Crystal	Symmetry	Theory	Remark	Result
berndtite (SnS2)	P-3m1	DFT (LDA)	-	unit cell volume 64.93 Å³; number of formula units Z 1
vacancy-ordered double perovskite Cs2TeBr6	-	DFT-PBE	-	volume of the conventional unit cell 1453 Å³; number of formula units Z 4; volume per atom 40.35 Å³
monoclinic LuGa2AlO6	Cm	DFT-PBE	-	volume of the unit cell (Z = 2) 235.9 Å³
zinc-blende CdSe	F-43m	DFT-PBEsol	-	unit cell volume 225.9 Å³; number of formula units Z 4
cubic Nb3Mo5	Im-3m	mBEEF	-	cell volume (16 atoms) 257.2 Å³
monoclinic ordered CaTlSBr0.5Cl0.5	Pm	rev-vdW-DF2	-	cell volume 228.1 Å³; number of atoms in the cell 8; volume per atom 28.51 Å³
rhombohedral Rb3LiU3S8	R-3m	r2SCAN+rVV10	-	conventional cell volume (hexagonal axes, Z = 3) 1283 Å³
orthorhombic Nb2Ta2CN2	Imm2	DFT-PBEsol	-	volume of the conventional unit cell (14 atoms) 166.0 Å³
Fe2Sc2Te5	Cmc21	DFT-r2SCAN	-	unit cell volume 877.3 Å³; number of formula units Z 4
hexagonal Rh3Pt	P-6m2	DFT-PBEsol	-	volume of the conventional unit cell 55.85 Å³; number of atoms in the cell 4; volume per atom 13.96 Å³
B2 RuAl	-	LAK	-	cell volume 27.27 Å³; number of atoms in the cell 2
KNiO6I	P312	LC-ωPBE	-	volume of the conventional unit cell 127.4 Å³; number of formula units Z 1; volume per atom 14.15 Å³
o-Fe7C3	Pnma	PBE0	it relaxed far from the starting structure	volume of the conventional unit cell (40 atoms) 397.6 Å³
Cu2ZnI3Cl	Cm	DFT (LDA)	-	conventional cell volume (Z = 2) 380.8 Å³
NaMoO2	C2/m	DFT-r2SCAN	-	conventional cell volume (Z = 2) 89.28 Å³
tetragonal CaLa2Te4	I-42d	r2SCAN+rVV10	-	volume of the unit cell 896.8 Å³; number of formula units Z 4; volume per atom 32.03 Å³